{"formula": "Sc2Pd2GaAl3", "sg": "Cm", "xc": "r²SCAN", "colour CIELAB (L*)": 78, "colour CIELAB (a*)": 1, "colour CIELAB (b*)": 6, "colour CIELAB (C*)": 6}
{"formula": "HfTa3C4", "sg": "Pm-3m", "xc": "r²SCAN", "colour CIELAB (L*)": 71, "colour CIELAB (a*)": 13, "colour CIELAB (b*)": 22, "colour CIELAB (C*)": 25}